Simulation summary

crystal; symmetry; case; theory; remark; result
tetragonal Cr3GeN; P-421m, No. 113; -; PBEsol+DMFT at 600 K with a fixed double counting; -; magnetic ions' share of the states at the poorer edge of the gap by DMFT, taken as 0 if there is no gap or a wide band sets it 0.00 %
rhombohedral Ga4B6O15; R3, No. 146; calculated at 600 K; DFT (r2SCAN); -; "frequency below which heat is carried in 100 nm grains (50%) 75 cm-1; frequency below which heat is carried in 100 nm grains (90%) 169 cm-1"
tetragonal Fe15GaGe4; P4/mmm, No. 123; -; DFT (r2SCAN); -; volume 12.2 Å³ per atom
monoclinic Sb2Se3; P21/c, No. 14; temperature: 300, mass of: Se, mass: 32.1; Boltzmann equation in r2SCAN+rVV10, with Se's mass set to 32.1; -; "share of the lattice thermal conductivity that is tunnelling between modes at 300 K by the Boltzmann equation in r2SCAN, with one element's mass changed 7.55 %; share of the heat-carrying phonons' scattering that is by four-phonon collisions at 300 K by the Boltzmann equation in r2SCAN, with one element's mass changed 9.7 %; free path beyond which half of the heat is carried at 300 K by the Boltzmann equation in r2SCAN, with one element's mass changed 25.1 nm; lattice thermal conductivity along a at 300 K by the Boltzmann equation in r2SCAN, with one element's mass changed 1.74 W/(m K); lattice thermal conductivity along b at 300 K by the Boltzmann equation in r2SCAN, with one element's mass changed 0.78 W/(m K); lattice thermal conductivity along c at 300 K by the Boltzmann equation in r2SCAN, with one element's mass changed 2.36 W/(m K)"
CaZnGe2N4; I-4; -; RPA@r2SCAN; doubtful: it includes the strain energy of another functional's geometry; energy of formation -0.45 eV per atom
diamond cubic Si; -; P_Si–H_i complex; hybrid DFT (HSE06); shallow levels aren't counted; "highest stable charge 2 e; lowest stable charge 0 e"
tetragonal SrMg4In4; P42/nmc, No. 137; -; DFT (r2SCAN); -; "plasma frequency 3.43 eV; rms Fermi velocity 5.98 ×10⁵ m/s; resistivity times mean free path 26.6 ×10⁻¹⁶ Ω m²; lowest plasma frequency 1.68 eV; highest plasma frequency 4.03 eV; resistivity times mean free path along best axis 19.8 ×10⁻¹⁶ Ω m²"
orthorhombic SRO(010)/hexagonal molybdenum mononitride (10-10) interface; -; -; r2SCAN+rVV10; -; "work of separation 3.37 J/m²; shortest distance across 1.92 Å"
trigonal Al3B3As4Sb2; P3m1, No. 156; (0001) biaxial strain, ε∥ = +1.5%, ε⊥ = 0; DFT (r2SCAN); -; "energy relative to the unstrained cell 5.294 meV/atom; mean in-plane stress, positive in tension 2.736 GPa"
MgHf2Ti; P4/mmm; -; PBEsol+DMFT; -; "largest lasting moment of a d shell in the paramagnet 0.116 μB; largest instantaneous moment of a d shell 1.620 μB; mass enhancement of the quasiparticles 1.034"
LiNO3; R-3c; (0001) surface, ending in half a plane of Li over NO3, from the bulk band edges; hybrid DFT (HSE06); -; surface electron affinity 2.48 eV
Ag2NiAu; P4/mmm; at 1.5 GPa; HISS+SOC; -; mean Fermi velocity 8.498 10⁵ m/s
trigonal Tl3AgMo2O8; P-3m1, No. 164; -; DFT (r2SCAN); -; "theoretical least direct gap 3.58 eV; theoretical band gap with spin-orbit coupling 3.28 eV"
rhombohedral TiTa5Ge3; R3, No. 146; -; HISS; -; density of states within about 0.2 eV of the Fermi level 0.307 states/eV per atom
triclinic Tb2CuGe4O12; P-1, No. 2; -; DFT (r2SCAN); -; "elastic constant (C45) -12.5 GPa; elastic constant (C46) 3.0 GPa; elastic constant (C56) -1.5 GPa"
Sc3RhGa2; P4/mmm; -; DFT (r2SCAN); -; resistivity times mean free path, ρλ (along c) 21.31 10⁻¹⁶ Ω m²
monoclinic Ba2Sc2(B2O5)(BO3)2; C2/c, No. 15; Si_B, 8f position, fractional coordinates 0.05, 0.33, 0.91, synthesis conditions most favouring the defect; r2SCAN with HSE06 band edges; further charges may be stable; formation energy with Fermi level at valence band top (charge +1) -2.23 eV
tetragonal PuSi2; I41/amd, No. 141; -; DFT (r2SCAN); -; states at Fermi level with spin-orbit coupling 0.96 per eV per atom
monoclinic ScTi5N3; P2/m, No. 10; -; DFT (r2SCAN); -; "density 4.72 g/cm³; energy above competing phases 48 meV/atom; cohesive energy 6.06 eV/atom; states at Fermi level 0.48 per eV per atom"
orthorhombic Sc5Mg3; Cmmm, No. 65; -; DFT (r2SCAN); -; volume 23.9 Å³ per atom
monoclinic GaAl2As3; Cc, No. 9; As_Al, 4a position with (x, y, z) = (0.5, 0.08, 0.5); r2SCAN with HSE06 band edges; -; "zero phonon line (hole capture at charge 0) 1.05 eV; relaxation energy (hole capture at charge 0) 0.13 eV; mean phonon energy (hole capture at charge 0) 28 meV; lower bound on the Huang Rhys factor (hole capture at charge 0) 4.7; classical barrier to nonradiative capture (hole capture at charge 0) 1.57 eV; emission peak if radiative (hole capture at charge 0) 0.91 eV"
orthorhombic TiMnSb; Pnma, No. 62; -; DFT (r2SCAN); -; "magnetisation 0.43 T; spin polarisation at Fermi level -57 %"
rhombohedral Ga3VO6; R3, No. 146; -; r2SCAN+U; -; energy of formation -2.23 eV per atom
rhombohedral Y3Fe7Al2; R-3m, No. 166; -; DFT (r2SCAN); -; net moment 1.11 μB per atom
hexagonal Cs2Ni3S4; P63/mmc, No. 194; P_S, Wyckoff site 4e at 0, 0, 0.15, growth conditions giving the lowest defect formation energy; r2SCAN+rVV10 with HSE06 band edges; -; "formation energy with Fermi level at valence band top (charge +1) 0.74 eV; formation energy with Fermi level at valence band top (charge 0) 1.35 eV; formation energy with Fermi level at valence band top (charge -1) 2.72 eV"
orthorhombic ScNbPd2Sn2; Pmn21, No. 31; calculated at 600 K; DFT (r2SCAN); -; "frequency below which heat is carried (50%) 52 cm-1; frequency below which heat is carried (90%) 101 cm-1"
La2AuZn16; R3m; -; DFT (r2SCAN); -; "reflectance (450 nm) 67 %; reflectance (550 nm) 66 %; reflectance (633 nm) 64 %; reflectance (650 nm) 64 %"
monoclinic SrCoNbO5; C2/c, No. 15; -; r2SCAN+U; -; "quadrupole coupling size (Co) 149 MHz; highest NQR line (Co) 31.4 MHz; field gradient Vzz (Nb) -4.13 ×10²¹ V/m²; field gradient's asymmetry (Nb) 0.47; quadrupole coupling size (Nb) 31.9 MHz; highest NQR line (Nb) 5.23 MHz"
tetragonal WPtCd; P4/nmm, No. 129; (001) plane strained biaxially by -3%; SG4; -; theoretical band gap 0.00 eV
orthorhombic HgCd2Te2Se; Cmc21, No. 36; -; r2SCAN+rVV10; -; theoretical least direct gap with spin-orbit coupling 0.40 eV
rhombohedral YBr3; R-3, No. 148; p-type carriers; HSE06 + SOC; -; "Seebeck coefficient at 300 K (doping 1e+18 per cm³) 539 μV/K; Seebeck coefficient at 300 K (doping 1e+19 per cm³) 342 μV/K; Seebeck coefficient at 300 K (doping 1e+20 per cm³) 163 μV/K; Seebeck coefficient at 300 K (doping 1e+21 per cm³) 61 μV/K"
Pnma LaInO3(100) on Pm-3m BaSnO3(110); -; -; r2SCAN+rVV10; -; "work of separation 2.89 J/m²; shortest distance across 2.07 Å; interface dipole -0.25 eV"